Computed values

According to r2SCAN, Ca1 In4 La3 (space group P4/mmm, no. 123) has a net spin moment of 0.1 μB/atom.